Computed values

ordered Cd0.5Zn0.5Se (space group Cm), vacancy on the selenium sublattice (VSe), on the 2a site, fractional coordinates 0.93, 0, 0.32 | r2SCAN+rVV10 with HSE06 band edges (remark: further charges may be stable) | zero phonon line (electron capture at charge +1) 1.12 eV | relaxation energy (electron capture at charge +1) 1.06 eV | mean phonon energy (electron capture at charge +1) 8 meV | lower bound on the Huang Rhys factor (electron capture at charge +1) 131.6 | classical barrier to nonradiative capture (electron capture at charge +1) 0.00 eV
Tl2Hg3Se4 (space group C2/c) | r2SCAN+rVV10 shifted to the HSE06 gap | refractive index at long wavelengths 3.08 | electronic permittivity 9.50 | refractive index at 589 nm 3.68 | birefringence at long wavelengths 0.269 | birefringence at 589 nm 0.174 | onset of direct absorption at 1 per μm 2.15 eV
Ba3Ag4Sn2 (space group C2/m) | DFT-r2SCAN | mean Bader basin volume (Ba) 30.0 Å³ | mean Bader basin volume (Ag) 30.7 Å³ | mean Bader basin volume (Sn) 38.4 Å³
NbVGaC (space group P63mc) | DFT-r2SCAN | resistivity times mean free path along worst axis 23.8 ×10⁻¹⁶ Ω m²
face-centered cubic Al (100)/cubic Ti2C (100) | r2SCAN+rVV10 | work of separation 2.85 J/m² | shortest distance across 2.04 Å | contact potential 0.542 eV
Ra2CuCl6 (space group P21/c) | r2SCAN+rVV10 shifted to the HSE06 gap | refractive index at long wavelengths 1.76 | electronic permittivity 3.11 | refractive index at 589 nm 1.80 | birefringence at long wavelengths 0.065 | birefringence at 589 nm 0.083 | Abbe number 23
stannite Cu2HgSiTe4 (space group I-42m), uniaxial strain ε = +0.8% along [100] | DFT-HSE06 | calculated band gap 0.81 eV
GeSiS4 (space group I-4) | ensemble Monte Carlo (on r2SCAN's valleys corrected by HSE06) | drift velocity of electrons at 100 kV/cm 0.52 10⁷ cm/s
Cd5OS4 (space group I-4m2), electron carriers | HSE06+SOC | Seebeck coefficient at 600 K (doping 1e+18 per cm³) -358 μV/K | Seebeck coefficient at 600 K (doping 1e+19 per cm³) -174 μV/K | Seebeck coefficient at 600 K (doping 1e+20 per cm³) -54 μV/K
Mn2SnO4 (space group Pbam) | r2SCAN+U shifted to the HSE06 gap | calculated onset above band gap 1.35 eV | onset of direct absorption at 10 per μm 4.86 eV | direct absorption at 589 nm 0.015 per μm | efficiency of an ideal solar cell 0.5 μm thick by direct absorption 2.4 %
Ba4AgIn2 (space group I4/mmm) | DFT-r2SCAN | energy above hull 67 meV/atom | cohesive energy 2.62 eV/atom | density 4.97 g/cm³
Al2SbBi (space group I-42d) | DFT-PBEsol | formation energy 0.00 eV/atom
SnW3(PO4)6 (space group P1) | DFT-HSE06 | sizes of the largest moments within atomic spheres (W) 0.91 μB
orthorhombic Nb3B4 (001)/cubic ZnSe (110) | r2SCAN+rVV10 (remark: this method failed a lab check: work of separation) | work of separation 2.19 J/m²
PuCoC2 (space group Amm2) | DFT-r2SCAN | bulk modulus 167 GPa
glassy SiAlYLaON (21.8 at.% Si, 9.5 at.% Al, 2.9 at.% Y, 2.2 at.% La, 59.8 at.% O and 3.8 at.% N) | a learned potential | density 2.928 g/cm³ | number density 72.234 atoms/nm³ | mean coordination of the cations 4.425